Calculated properties

rhombohedral PaOIBr (No. 160) / r2SCAN+rVV10 / E_exf 16.3 meV/Å^2 / per-atom exfoliation energy 53 meV atom⁻¹ / electrostatic potential step across the monolayer 0.33 eV / single-layer total magnetization 1 μB per formula unit
WO2F2 (Cc) / r2SCAN+rVV10 / E_exf 24.5 meV/Å^2 / per-atom exfoliation energy 73 meV atom⁻¹ / monolayer ionization energy 9.14 eV